| compound | space group | functional | remark | result | experiment |
|---|---|---|---|---|---|
| Al<sub>2</sub>TeSe<sub>2</sub> | I4<sub>1</sub>md, tetragonal | GW (G0W0 from r2SCAN) | - | calculated band gap 4.02 eV | - |
| Ag2InGaSe4 | I-4 | HSE06 with spin-orbit coupling | - | signed inversion gap at the HSE06 level (positive if normal, negative if inverted) 1.20 eV; HSE06 band gap including spin–orbit coupling 1.20 eV; topological gap (HSE06) 0.00 eV | - |
| Ti2Ta2NbC5 | R3m | r2SCAN+DMFT at 600 K with a fixed double counting, paramagnetic | - | calculated paramagnetic-phase band gap from dynamical mean-field theory 0.0 eV; DMFT mass renormalization 1.00; Sommerfeld coefficient γ per formula unit from DMFT 7.4 mJ/(mol K²); largest instantaneous local magnetic moment along one axis from DMFT 1.64 Bohr magnetons; max. long-lived local moment m<sub>z</sub> (DMFT, PM phase) 0.10 Bohr magnetons | - |
| NdCoAl4 | Pmma | r2SCAN | - | plasma frequency 1.99 eV; Fermi velocity v<sub>F</sub> (rms) 3.27 ×10⁵ m/s; ρλ 47.6 ×10⁻¹⁶ Ω m²; minimum unscreened plasma frequency 1.83 eV; largest principal value of ω<sub>p</sub> 2.07 eV; ρλ along the most favorable axis 43.0 ×10⁻¹⁶ Ω m² | - |
| Nb (110)–LiYF<sub>4</sub> (101) interface | - | r2SCAN+rVV10 | this method failed a lab check: a work of adhesion's change between two substrates | interfacial cleavage energy 0.710 J/m^2; interfacial work of adhesion (bounded above by 2γ of the metal) 0.714 J/m^2; Young contact angle θ<sub>Y</sub> 135 ° | - |
| Ga<sub>5</sub>Sb<sub>2</sub>As<sub>3</sub> | Cm, monoclinic | HSE06 | - | calculated band gap 0.81 eV | GaAs0.6Sb0.4 (alloy, F-43m): band gap = 0.95 eV (298 K, E0 transition; flash-evaporated films and bulk samples, optical measurement) |
| SnSiSe<sub>4</sub> | I-4, tetragonal | PBEsol | without LO-TO splitting | highest phonon wavenumber at q = 0 (without LO–TO splitting) 423 cm-1 | - |
| RhPtIn<sub>2</sub> | P4/mmm, tetragonal | r2SCAN | - | EFG asymmetry parameter η at the Rh site 0.00; In-site V<sub>zz</sub> 1.97 ×10²¹ V/m²; EFG asymmetry parameter η at the In site 0.00; magnitude of the In quadrupole coupling constant 36.7 MHz; max. NQR freq. (In) 6.12 MHz | - |
| LiUO<sub>2</sub>(PO<sub>4</sub>)·4H<sub>2</sub>O | P4/n, tetragonal | r2SCAN+rVV10 | - | stiffness coefficient c<sub>16</sub> -7.9 GPa | - |
| CoIrAgCu | Pmm2, orthorhombic | rMS-RPBEl | doubtful: it includes the strain energy of another functional's geometry | heat of formation 0.29 eV per atom | - |
| Ba3Lu4O9 | R3 | r2SCAN | without LO-TO splitting | highest phonon wavenumber at q = 0 (without LO–TO splitting) 685 cm-1 | - |
| Ca<sub>2</sub>ScSe<sub>3</sub> | C2/m, monoclinic | PBEsol | - | volume per atom 22.9 Å^3/atom | - |